First-principles data

BaMg (Pm-3m); DFT-r2SCAN; Ba–Mg nearest-neighbor distance 3.79 Å
Ca₄AlP (#13); DFT-r2SCAN; Ca–P nearest-neighbor distance 2.82 Å; Ca–Al nearest-neighbor distance 3.17 Å
Ca₂Pt₄Ge₃ (#64); DFT-r2SCAN; Pt–Ge nearest-neighbor distance 2.56 Å; Ca–Pt nearest-neighbor distance 2.97 Å
TlYIn₂O₆ (#146); DFT-r2SCAN; In–O nearest-neighbor distance 2.13 Å; Y–O nearest-neighbor distance 2.21 Å; Tl–O nearest-neighbor distance 2.22 Å
K₂LiAgTe₂ (#72); r2SCAN+rVV10; Li–Te nearest-neighbor distance 2.85 Å; Ag–Te nearest-neighbor distance 2.92 Å; K–Ag nearest-neighbor distance 3.50 Å
V₂Ir₂Pd (#127); DFT-r2SCAN; V–Ir nearest-neighbor distance 2.48 Å; closest Pd–Pd contact distance 2.79 Å
Y5Au4Al (P4/mmm); DFT-r2SCAN; Y–Au nearest-neighbor distance 3.07 Å; Y–Al nearest-neighbor distance 3.14 Å
WO₂ (#136); r2SCAN+U; W–O nearest-neighbor distance 2.00 Å
KSrBiHfO₆ (#216); DFT-r2SCAN; Hf–O nearest-neighbor distance 2.06 Å; Bi–O nearest-neighbor distance 2.08 Å; K–O nearest-neighbor distance 2.92 Å; Sr–O nearest-neighbor distance 2.92 Å
InNpO₄ (#65); r2SCAN+U; Np–O nearest-neighbor distance 2.05 Å; In–O nearest-neighbor distance 2.12 Å
Li2CeAgBi2 (P-3m1); DFT-r2SCAN; Li–Bi nearest-neighbor distance 2.86 Å; Li–Ag nearest-neighbor distance 2.91 Å; Ce–Bi nearest-neighbor distance 3.30 Å
TeSO₄ (#15); r2SCAN+rVV10; S–O nearest-neighbor distance 1.45 Å; Te–O nearest-neighbor distance 1.91 Å